Calculated properties

| Crystal | Symmetry | Theory | Result |
|---|---|---|---|
| Zr2FeAu | P4/mmm, #123 | DFT (r2SCAN) | largest local spin moment inside an integration sphere 2.12 μB |
| WO(PO4) | C2/c, #15 | r2SCAN+U | largest local spin moment inside an integration sphere 0.44 μB; altermagnetic stabilisation energy, min E_other − min E_AM -9.9 meV per magnetic atom |
| CsBaPuO4 | I4mm | r2SCAN+U | largest local spin moment inside an integration sphere 2.73 μB |
| Tl3Y3NpSe8 | R-3m, #166 | r2SCAN+rVV10 | largest local spin moment inside an integration sphere 3.07 μB |
| Cr4SiSe8 | F-43m, #216 | DFT (r2SCAN) | largest local spin moment inside an integration sphere 2.90 μB; altermagnetic stabilisation energy, min E_other − min E_AM -53 meV per magnetic atom |
| CaY4 | I4/m, #87 | DFT (r2SCAN) | largest local spin moment inside an integration sphere 0.35 μB |
| Cs2ZnVS4 | Fddd, #70 | r2SCAN+rVV10 | largest local spin moment inside an integration sphere 0.88 μB |
| KPbFe2Cl8 | P1, #1 | r2SCAN+U+rVV10 | largest local spin moment inside an integration sphere 3.90 μB |
| Co6CuGa5 | Immm, #71 | DFT (r2SCAN) | largest local spin moment inside an integration sphere 1.11 μB; altermagnetic stabilisation energy, min E_other − min E_AM -49 meV per magnetic atom |
| MoMn4Ga | F-43m | DFT (r2SCAN) | largest local spin moment inside an integration sphere 2.25 μB; altermagnetic stabilisation energy, min E_other − min E_AM -47 meV per magnetic atom |
| MnSn5Se6 | C2/m, #12 | r2SCAN+rVV10 | largest local spin moment inside an integration sphere 4.42 μB |
| CaMg14MnO16 | Pmmm, #47 | r2SCAN+U | largest local spin moment inside an integration sphere 4.10 μB |
| Rb2GdGaSi4O12 | C2/c, #15 | DFT (r2SCAN) | largest local spin moment inside an integration sphere 6.85 μB; altermagnetic stabilisation energy, min E_other − min E_AM 0.0 meV per magnetic atom |
| Ni2FeGe | P4/mmm | DFT (r2SCAN) | largest local spin moment inside an integration sphere 2.84 μB |
| Ba2YNpS6 | P21/c | r2SCAN+rVV10 | largest local spin moment inside an integration sphere 2.32 μB |
| YCoF6 | C2, #5 | r2SCAN+U | largest local spin moment inside an integration sphere 3.17 μB |